According to r2SCAN, monoclinic MoCu$_2$O$_5$ (C2/m, No. 12) (at T = 300 K) has a lattice thermal conductivity (k$_L$) of 1.9 W/(m K), a lattice contribution to thermal conductivity in the isotopically pure limit of 1.9 W/(m K), a phonon thermal conductivity κ$_{ph}$ in grains of size 100 nm of 1.6 W/(m K), a lattice heat diffusivity of 0.79 mm²/s, a heat capacity at constant volume (C$_v$) of 2.40 MJ/(m³ K) and a heat-capacity-weighted anharmonic phonon linewidth as a percentage of frequency of 5.8.

At the r²SCAN+U level, ScCrTeO6 (P-31c) (at 300 K) shows a phonon thermal conductivity along the a axis of 16 W/(m K), a lattice thermal conductivity along the b axis of 16 W/(m K) and a lattice thermal conductivity along [001] of 11 W/(m K).